formula & space group & theory & result \\
\hline
orthorhombic Ru$_{3}$Ba$_{4}$O$_{10}$ & #64 & vdW-DF2 & volume of the conventional unit cell (Z = 4) 1089 Å³ \\
rhombohedral GaInAsSb & #160 & DFT (LDA) & unit-cell volume (hexagonal axes, 12 atoms) 332.6 Å³ \\